Simulation summary

With r²SCAN, we obtain for lanthanum oxysulfate (La2O2(SO4)) (C2/c) a net magnetic moment of 0.00 μB per formula unit.
With optB88-vdW, we obtain for Ni9Fe2Cr (P4/mmm) a net magnetic moment of 12.09 μB per formula unit.
With r²SCAN, we obtain for LuSn4 (R-3m) a net magnetic moment of 0.00 μB per formula unit.
With r²SCAN, we obtain for BaSr2Cr6O12 (P-6) (remark: another spin order may be lower) a net magnetic moment of 18.00 μB per formula unit.
Calculations on CrNi4LiO6 (C2/m) with r2SCAN+U+rVV10 yield a net magnetic moment of 0.00 μB per formula unit.
With r2SCAN+rVV10, we obtain for Bi5SrO9 (P1) (remark: the magnetic order is undecided) a net magnetic moment of 0.00 μB per formula unit.
Calculations on Zr3KO2N2 (P-3m1) with r²SCAN (remark: the magnetic order is undecided) yield a net magnetic moment of 0.73 μB per formula unit.
Calculations on AmP (Fm-3m) with GGA-PBEsol yield a net magnetic moment of 6.00 μB per formula unit.
Calculations on LaNiAsO (P4/nmm) with r²SCAN yield a net magnetic moment of 0.00 μB per formula unit.
With r2SCAN+rVV10, we obtain for Hg7In2Se8S2 (P-4) a net magnetic moment of 0.00 μB per formula unit.
Calculations on In3Sc3Te4I4 (R3m) with r2SCAN+rVV10 yield a net magnetic moment of 0.00 μB per formula unit.
With LDA (VWN), we obtain for Co2HfPt2 (I4/mmm) (remark: another spin order may be lower) a net magnetic moment of 3.02 μB per formula unit.
Calculations on MgNa6O4 (P63mc) with r2SCAN+rVV10 yield a net magnetic moment of 0.00 μB per formula unit.
Calculations on LuMgAg (P-62m) with r²SCAN yield a net magnetic moment of 0.00 μB per formula unit.
Calculations on NaBeAs (P63/mmc) with r2SCAN+rVV10 yield a net magnetic moment of 0.00 μB per formula unit.
With PBE+U, we obtain for IrVAg3O5 (P1) a net magnetic moment of 0.11 μB per formula unit.